Computed values

LiInS2 [Pna21] by r2SCAN (remark: signs depend on the cell's orientation) -> electrons' part of the Pockels coefficient (r33) -2.00 pm/V, electrons' part of the Pockels coefficient (r23) 0.89 pm/V, electrons' part of the Pockels coefficient (r51) 0.91 pm/V, electrons' part of the Pockels coefficient (r13) 0.92 pm/V, electrons' part of the Pockels coefficient (r42) 0.85 pm/V
NaNbO3 [R3c] by r2SCAN (remark: signs depend on the cell's orientation) -> electrons' part of the Pockels coefficient (r33) 3.85 pm/V, electrons' part of the Pockels coefficient (r51) 1.82 pm/V, electrons' part of the Pockels coefficient (r13) 1.69 pm/V, electrons' part of the Pockels coefficient (r22) 0.60 pm/V
rhombohedral Mg2GaSbO6 [R3, rhombohedral] by r2SCAN (remark: signs depend on the cell's orientation) -> electrons' part of the Pockels coefficient (r13) 0.14 pm/V, electrons' part of the Pockels coefficient (r33) 0.87 pm/V, electrons' part of the Pockels coefficient (r51) 0.14 pm/V, electrons' part of the Pockels coefficient (r11) -0.18 pm/V, electrons' part of the Pockels coefficient (r22) -0.35 pm/V, electrons' part of the Pockels coefficient (r41) 0.00 pm/V
tetragonal BaNbO2N [P4mm, tetragonal] by r2SCAN (remark: signs depend on the cell's orientation) -> electrons' part of the Pockels coefficient (r51) -2.10 pm/V, electrons' part of the Pockels coefficient (r13) -2.17 pm/V, electrons' part of the Pockels coefficient (r33) -1.82 pm/V
Ag2Ga2Te3Se [C2] by r²SCAN and r²SCAN+rVV10 (remark: signs depend on the cell's orientation) -> electrons' part of the Pockels coefficient (r32) -4.79 pm/V, electrons' part of the Pockels coefficient (r43) -4.83 pm/V, electrons' part of the Pockels coefficient (r12) 4.12 pm/V, electrons' part of the Pockels coefficient (r63) -3.91 pm/V, electrons' part of the Pockels coefficient (r61) 4.16 pm/V, electrons' part of the Pockels coefficient (r52) -3.90 pm/V
ramanite-(Rb) (RbB5O6(OH)4·2H2O) by r²SCAN and r²SCAN+rVV10 (remark: signs depend on the cell's orientation) -> electrons' part of the Pockels coefficient (r42) 0.00 pm/V, electrons' part of the Pockels coefficient (r23) 0.00 pm/V, electrons' part of the Pockels coefficient (r33) 0.11 pm/V, electrons' part of the Pockels coefficient (r51) -0.02 pm/V, electrons' part of the Pockels coefficient (r13) -0.02 pm/V
rhombohedral YInSe2 [R3m, rhombohedral] by r²SCAN and r²SCAN+rVV10 (remark: signs depend on the cell's orientation) -> electrons' part of the Pockels coefficient (r22) -1.45 pm/V, electrons' part of the Pockels coefficient (r33) 0.74 pm/V, electrons' part of the Pockels coefficient (r51) -0.47 pm/V, electrons' part of the Pockels coefficient (r13) -0.57 pm/V
monoclinic La2Bi4O9 [C2, monoclinic] by r2SCAN (remark: signs depend on the cell's orientation) -> electrons' part of the Pockels coefficient (r43) 0.37 pm/V, electrons' part of the Pockels coefficient (r22) 1.68 pm/V, electrons' part of the Pockels coefficient (r63) -0.17 pm/V, electrons' part of the Pockels coefficient (r32) 0.35 pm/V, electrons' part of the Pockels coefficient (r61) 0.30 pm/V, electrons' part of the Pockels coefficient (r12) 0.31 pm/V